Computed values

Ag2TcF6 (space group P42/mnm); HSE; calculated least direct gap: 4.07 eV